Simulation summary

According to DD-r2SCANH with spin-orbit coupling, CaNbO4 (P-1, triclinic) has a calculated bandgap energy of 5.99 eV.